DFT results

| Formula | Space group | System | Method | Result |
|---|---|---|---|---|
| YMgPd2As2 | P63/mmc | - | anisotropic Eliashberg theory in PBEsol | Tc obtained by solving the anisotropic Eliashberg equations 3.4 K |
| HfSiC2 | P-4m2 | +0.75% biaxial strain in the (001) plane | DFT (PBEsol) | Debye temperature derived from elastic moduli 344.3 K |
| Cs2LiMnH6 | P-3m1 | - | a test of r²SCAN's magnetic order (no splitting calculated) | average altermagnetic spin splitting (HSE06) 0.000 eV |
| ScNi2Si2 | I4/mmm | - | DFT (LDA) | formation enthalpy -0.88 eV atom⁻¹ |